With a learned potential, harmonic, at constant volume, on a structure that the potential relaxed and DFT didn't, we obtain for In₃AsS₂ in Pmn2₁, orthorhombic a lattice specific heat Cv at 298 K (harmonic phonons, ML potential) of 139.2 J/(mol K).
With PET-MAD, harmonic, at constant volume, on a structure that the potential relaxed and DFT didn't, we obtain for ZnRh₂SiS₆ in Imma, orthorhombic a lattice specific heat Cv at 298 K (harmonic phonons, ML potential) of 218 J/(mol K).